When Ca8AgAu2 (space group Cm) is calculated with r²SCAN, the E_above_hull is 70 meV atom⁻¹, the E<sub>coh</sub> is 2.76 eV atom⁻¹, the total DOS at the Fermi energy is 0.78 per eV per atom, the band value of the electronic specific heat coefficient is 20.4 mJ/(mol K²), the theoretical density is 3.80 g/cc and the spin-orbit-corrected formation energy per atom is -0.369 eV atom⁻¹.
We ran r²SCAN on CaCoNb<sub>2</sub>N<sub>4</sub> (space group Cmcm) and found that its E_above_hull is 46 meV atom⁻¹, its E<sub>coh</sub> is 5.90 eV atom⁻¹, its total DOS at the Fermi energy is 0.10 per eV per atom, its band value of the electronic specific heat coefficient is 2.00 mJ/(mol K²) and its theoretical density is 6.31 g/cc.